zincblende InAs in No. 216
functional: r2SCAN+rVV10
volume of the unit cell: 224.9 Å³
number of atoms in the cell: 8

Sc₂TaNbC₄ (scandium tantalum niobium carbide) in No. 10
functional: DFT (r2SCAN)
unit cell volume: 93.84 Å³
number of atoms in the cell: 8
volume per atom: 11.73 Å³

CaNiAs₂ (calcium nickel arsenide) in No. 63
functional: DFT (r2SCAN)
conventional cell volume: 299.0 Å³
number of formula units Z: 4

MgCd₂Se₃ (magnesium cadmium selenide) in No. 44
functional: r2SCAN+rVV10
volume of the conventional unit cell: 330.7 Å³
number of formula units Z: 2
volume per atom: 27.56 Å³